1. Ag3 Bi1 Cl6 in C2/m, No. 12: r²SCAN cell volume (40 atoms) 1018 Å³
2. Ca3 Cu2 Mg2 P4 in P-3m1, No. 164: LDA cell volume V (11 atoms) 203.3 Å³
3. pyrite-type MnSe2 in Pa-3: revPBE+D3 (remark: D3 may have made this false) unit cell volume 222.7 Å³, number of formula units Z 4
4. VS2 in P63mc: rVV10 (remark: not the ground state; doubtful) cell volume (Z = 2) 106.4 Å³
5. K2 Pm2 S6 Zr1 in C2/m, No. 12: r2SCAN+rVV10 volume of the conventional unit cell 610.1 Å³, number of formula units Z 2
6. Ag4 Ga4 Sr3 in Immm, No. 71: r²SCAN volume of the unit cell (22 atoms) 533.7 Å³
7. F8 Se1 Si1 in P-3, No. 147: r2SCAN+rVV10 conventional cell volume 549.2 Å³, number of atoms in the cell 40, volume per atom 13.73 Å³
8. K1 Mn1 O4 Sb1 in R-3, No. 148: PBE+U unit-cell volume (hexagonal axes, Z = 6) 774.1 Å³